{"formula": "LiTlZn2S4", "sg": "I-4", "case": "(102) surface", "xc": "band alignment in G0W0 (on r²SCAN's bands)", "surface ionization energy (G0W0) [eV]": 7.33, "surface electron affinity χ at the G_0W_0 level [eV]": 4.79}
{"formula": "PbZn4Sn3O12", "sg": "No. 1", "case": "(01-1) surface plane", "xc": "band alignment in G0W0 (on r²SCAN's bands)", "surface ionization energy (G0W0) [eV]": 8.98, "surface electron affinity χ at the G_0W_0 level [eV]": 6.22}
{"formula": "BaAg2GeS4", "sg": "No. 121", "case": "(001) surface plane", "xc": "band alignment in G0W0 (on r²SCAN's bands)", "surface ionization energy (G0W0) [eV]": 5.70, "surface one-shot GW electron affinity at the most stable facet [eV]": 3.98}
{"formula": "Li2Er8H8S9", "sg": "R-3m", "case": "(0001) surface", "xc": "G0W0 from r²SCAN, with the vacuum from r²SCAN", "remark": "4f levels left out", "surface ionization energy (G0W0) [eV]": 3.92, "surface electron affinity χ at the G_0W_0 level [eV]": 0.87}
{"formula": "BaSbO2I", "sg": "No. 63", "case": "(010) surface plane", "xc": "band alignment in G0W0 (on r²SCAN's bands)", "surface ionization energy (G0W0) [eV]": 7.54, "surface one-shot GW electron affinity at the most stable facet [eV]": 3.26}